orthorhombic BaInO (Pmma)
functional: phonons alone in PBEsol, at 300 K
mean free path of electrons at 300 K: 6.7 nm